We ran vdW-DF3-opt2 on PbZn3SSe3 in Pmm2 and found that its volume of the unit cell is 202.2 Å³ and its number of atoms in the cell is 8. We ran r2SCAN on Y6Cu6InGe2 in C2/m and found that its conventional cell volume (30 atoms) is 605.1 Å³. We ran r²SCAN+D3(BJ) on γ-indium monoselenide and found that its volume of the unit cell (hexagonal axes, Z = 6) is 354.7 Å³. When ZrTi2N3 in Immm is calculated with r2SCAN, the volume of the unit cell (12 atoms) is 125.0 Å³.